DFT results

compound & symmetry & method & result \\
\hline
NiPdGe & P4/nmm & phonons alone in r2SCAN, at 300 K & electron MFP at 300 K (r²SCAN, incl. SOC correction if any) 25.4 nm; electron-phonon resistivity ρ$_e$-ph at T = 300 K 11.63 μΩ·cm \\
Nb3Mo3Al2 & R32 & phonons alone in r2SCAN, at 300 K & electron MFP at 300 K (r²SCAN, incl. SOC correction if any) 1.4 nm; resistivity due to phonon scattering at 300 K, calculated with the r2SCAN functional and any correction for spin-orbit interaction 118.18 μΩ·cm \\
tetragonal Ta$_2$Mo & P4/nmm & the Boltzmann equation for a metal (on r2SCAN's electron-phonon coupling, with PBEsol's spin-orbit correction) & electron MFP at 300 K (r²SCAN, incl. SOC correction if any) 6.3 nm; resistivity due to phonon scattering at 300 K, calculated with the r2SCAN functional and any correction for spin-orbit interaction 11.61 μΩ·cm; r2SCAN square-wire resistivity ρ (w = 8 nm, T = 300 K, any SOC correction included) 17.5 μΩ·cm; Drude relaxation time at 300 K (r2SCAN, with any spin-orbit correction) 8.3 fs; resistivity anisotropy ρ$_{max}$/ρ$_{min}$ 1.72; electron-phonon resistivity at 300 K along the direction of highest conductivity 9.99 μΩ·cm \\